Q: What does WC give for TlHgF₃ (space group Pm3̄m)?
A: The strong optical absorption onset E_onset at 10 μm⁻¹ is 3.512 eV, the reflectance at 589 nm is 12.79 %, the optical constant n at 589 nm is 2.114, the Im(ñ) at 589 nm is 0.000, the optical constant n at 193 nm is 2.073 and the Im(ñ) at 193 nm is 0.741.

Task: estimate the DFT (r2SCAN) result for Ca₃Ga₂O₆ (space group I4/mmm).
Answer: strong optical absorption onset E_onset at 10 μm⁻¹ 4.987 eV, reflectance at 589 nm 10.77 %, optical constant n at 589 nm 1.977, Im(ñ) at 589 nm 0.000, optical constant n at 193 nm 2.358 and Im(ñ) at 193 nm 0.512

Task: estimate the LC-ωPBE result for MgSiO3 post-perovskite (space group Cmcm) (at 1.5 GPa).
Answer: strong optical absorption onset E_onset at 10 μm⁻¹ 13.89 eV, reflectance at 589 nm 4.541 %, optical constant n at 589 nm 1.542, Im(ñ) at 589 nm 0.000, optical constant n at 193 nm 1.581 and Im(ñ) at 193 nm 0.000
When MgSiO3 (phase not stated) at ambient pressure is measured, the refractive index is 1.65 (at 589 nm).

Task: estimate the r²SCANh result for KCO2H (space group Cmcm) (-2% biaxial strain in the (100) plane) (remark: doubtful: the result may owe much to the strain of another method's geometry).
Answer: strong optical absorption onset E_onset at 10 μm⁻¹ 7.044 eV